Computed values

| Formula | Symmetry | Case | Functional | Remark | Result |
|---|---|---|---|---|---|
| Ag5SrZn2 | No. 71 | - | DFT (r2SCAN) | - | states at the Fermi level per eV per atom of its element (Sr 4d) 0.77; states at the Fermi level per eV per atom of its element (Ag 4d) 0.045; states at the Fermi level per eV per atom of its element (Zn 3d) 0.005 |
| CoCrCl6 | C2 | - | r2SCAN+U+rVV10 | - | other spins edge below the valence band top 0.26 eV; other spins edge above the conduction band bottom 0.11 eV |
| C15 Ir2Y | No. 227 | - | DFT (r2SCAN) | - | bulk modulus 214 GPa |
| cubic potassium(100)/trigonal strontium metaantimonate (10-12) contact | - | - | r2SCAN+rVV10 with HSE06 band edges | this method failed a lab check: a barrier's change between two metals on one substrate | electron barrier 0.00 eV; hole barrier 4.85 eV |
| Al2GdZn2 | No. 69 | - | DFT (r2SCAN) | - | net magnetic moment 1.43 μB per atom |
| Cu3In8Ir | No. 221 | under 3 GPa | DFT (r2SCAN) | doubtful | density of states within about 0.4 eV of the Fermi level 0.392 states/eV per atom |
| Ag6AuSn | No. 25 | - | DFT (r2SCAN) | - | bulk modulus 101 GPa |
| BrCl4LiPb2 | No. 12 | - | r2SCAN shifted to the HSE06 gap + SOC | - | refractive index at long wavelengths 2.22; electronic permittivity 4.94; refractive index at 589 nm 2.34; birefringence at long wavelengths 0.192; birefringence at 589 nm 0.249; Abbe number 13 |
| CdO | Fm-3m | - | Boltzmann equation in r2SCAN | without scattering by electrons | ratio of the best direction's lattice thermal conductivity to the worst's at 300 K by the Boltzmann equation in r2SCAN 1.00; lattice thermal conductivity in its worst direction at 300 K by the Boltzmann equation in r2SCAN 11.67 W/(m K); mean lattice thermal conductivity in r2SCAN at 300 K 11.67 W/(m K) |
| CrO8P2 | No. 15 | - | DFT (r2SCAN) | - | other spins edge below the valence band top 0.73 eV; other spins edge above the conduction band bottom 1.86 eV |
| HfNbRh6 | No. 123 | - | DFT (r2SCAN) | - | lattice constant a 5.501 Å; lattice constant c 3.890 Å; density 12.54 g/cm³; mean distance to the nearest neighbour 2.727 Å |
| O8P2RbW | No. 14 | T = 300 K | r2SCAN+U | - | median speed (heat carriers) 1.6 km/s |